Calculations on an isolated sheet of ZnS2C2O6F6 (space group R-3) (layer number N = 1) with MVS yield a calculated lowest direct bandgap of 7.315 eV.
With GGA-PBEsol, we obtain for a zirconium dopant on a hafnium site (ZrHf) in Co3MnHf2 (space group P6_3/mmc) (1 in every 12 substituted) (remark: not the ground state) a N(E) within ~0.4 eV of E_F of 1.189 states/eV per atom, a spin polarisation near the Fermi level of 1.24 %, a net μ_spin per cell of 2.322 μ_B and a maximum atom-resolved spin moment of 0.569 μ_B.
With r2SCAN meta-GGA, we obtain for rhombohedral scandium trifluoride (space group R-3c) an average Bader charge of Sc of 2.29 e and an average Bader charge of F of -0.76 e.
Calculations on the half-Heusler PtScSb(100) surface with r2SCAN meta-GGA yield a specific surface energy of 1.40 J/m2.
Calculations on Al5Mn3 (space group Cmmm) with PBEsol+DMFT yield a largest long-lived d-shell local moment in the paramagnetic state of 2.305 μ_B and a largest equal-time local magnetic moment of any d shell of 2.784 μ_B.
Calculations on PbGeO3 (space group R-3) with r2SCAN+rVV10 yield a formation enthalpy of -1.69 eV per atom.
With r2SCAN meta-GGA, we obtain for Ir2RuMg8 (space group Immm) an elastic stiffness constant C11 of 149 GPa, an elastic stiffness constant C12 of 62.0 GPa, an elastic stiffness constant C13 of 60.1 GPa, an elastic stiffness constant C22 of 115 GPa, an elastic stiffness constant C23 of 72.2 GPa and an elastic stiffness constant C33 of 120 GPa.
With r2SCAN meta-GGA, we obtain for a Ti3SiC2 contact to SiGe(110) an interfacial energy per unit area (γ_int) of 0.85 J/m2.